Formula	Space group	Functional	Heat of formation [eV atom⁻¹]	expt.
N2 O6 Sr1	Pa-3	LDA	-1.49	formation enthalpy = -233.8 kcal/mol (298 K)
Ti4PdBi2 intermetallic	I4/mcm	r2SCAN	-0.32	-